Computed values

La6SiAs2Se3 in C2/m; r²SCAN+rVV10; shear modulus G 40.9 GPa; Young's modulus E 103 GPa; transverse contraction ratio 0.26; ρ 5.95 g cm⁻³; bulk modulus 70.7 GPa; elastic anisotropy (universal index) 1.3